orthorhombic CdZn4SSe4 [No. 44] by PET-OMAD-S+D3(BJ) (machine-learned potential) → cell volume V 441.1 Å³, number of formula units Z 2, volume per atom 22.06 Å³
monoclinic Zn2Al2InMnS8 [No. 12] by DFT-r2SCAN → cell volume V (Z = 2) 530.2 Å³, volume per atom 18.94 Å³
MnP2Se2 [P-3m1] by vdW-DF-cx → cell volume V 98.15 Å³, number of atoms in the cell 5, volume per atom 19.63 Å³
trigonal lanthanum yttrium sulfide (LaYS3) [No. 156] by PET-OMAD-S (machine-learned potential) → cell volume V 121.4 Å³, number of atoms in the cell 5
monoclinic sodium uranium telluride (Na3UTe4) [No. 13] by DFT-r2SCAN → cell volume V (16 atoms) 518.4 Å³
hexagonal tungsten silver sulfide (W3AgS3) [No. 176] by DFT (LDA) → cell volume V 235.0 Å³, number of atoms in the cell 14, volume per atom 16.79 Å³
orthorhombic manganese iron phosphide (Mn3FeP2) [No. 26] by DFT-r2SCAN → cell volume V 145.6 Å³, number of atoms in the cell 12, volume per atom 12.13 Å³
monoclinic cadmium mercury magnesium sulfide (CdHg2MgS4) [No. 8] by DFT-r2SCAN → cell volume V (16 atoms) 399.6 Å³, volume per atom 24.97 Å³
double perovskite Ba2NiOsO6 by DFT-PBEsol → cell volume V 507.3 Å³, number of formula units Z 4
Mg4MnTe4Se [I-4] by r²SCAN+rVV10 → cell volume V 627.4 Å³, number of formula units Z 2
monoclinic W2MoS5Se [No. 8] by HSE06+D3(BJ) → cell volume V 307.6 Å³, number of formula units Z 2
tetragonal rhodium zinc arsenide (Rh4Zn3As) [No. 139] by r²SCAN+SOC → cell volume V (16 atoms) 214.9 Å³, volume per atom 13.43 Å³
orthorhombic calcium copper germanide (CaCu5Ge2) [No. 71] by DFT-r2SCAN → cell volume V (16 atoms) 246.1 Å³
monoclinic (HF)(NF3) [No. 4] by rev-vdW-DF2 → cell volume V (Z = 2) 164.3 Å³
rhombohedral CaMgZnWO6 [No. 146] by DFT-HSE06 → cell volume V (hexagonal axes, 30 atoms) 348.3 Å³, volume per atom 11.61 Å³
zinc-blende InP [F-43m] by DFT (LDA) → cell volume V (8 atoms) 197.4 Å³, volume per atom 24.67 Å³
trigonal Hg3Zn5S5Se3 [No. 156] by PET-MAD-S 1.6 (machine-learned potential) → cell volume V 369.0 Å³, number of atoms in the cell 16
NbSn3S8 [P-3m1] by PBE+D3(BJ) → cell volume V (Z = 1) 263.2 Å³, volume per atom 21.93 Å³
tetragonal MoOF4 [No. 79] by DFT-r2SCAN → cell volume V (12 atoms) 171.1 Å³, volume per atom 14.26 Å³
AgInSe2 [P3m1] by DFT-PBEsol → cell volume V 110.3 Å³, number of formula units Z 1, volume per atom 27.58 Å³
monoclinic niobium cobalt iron sulfide (Nb2CoFeS2) [No. 6] by DFT-PBE → cell volume V (Z = 1) 90.06 Å³, volume per atom 15.01 Å³
rhombohedral lithium platinum sulfide (Li8PtS6) [No. 148] by DFT-r2SCAN → cell volume V (hexagonal axes, 45 atoms) 702.9 Å³, volume per atom 15.62 Å³
Gd2Fe15Ga2C3 [R-3m] by PBE+U → cell volume V (hexagonal axes) 823.7 Å³, number of atoms in the cell 66
orthorhombic lithium manganese chloride (Li2MnCl4) [No. 65] by DFT-r2SCAN → cell volume V 277.0 Å³, number of atoms in the cell 14, volume per atom 19.79 Å³